Computed values

r2SCAN run on Zn₂Cd₄Te₅Se (Cm) finished: unit cell volume = 763.7 Å³, number of atoms in the cell = 24
r²SCAN+D4 run on Ga₆Te₄SeS (Cm) finished: unit cell volume = 681.5 Å³, number of atoms in the cell = 24
r2SCAN run on Ti₂MoAu (P4/mmm) finished: unit cell volume (4 atoms) = 64.96 Å³
PBEsol run on Mg2PtPb (P63/mmc) finished: unit cell volume (8 atoms) = 162.9 Å³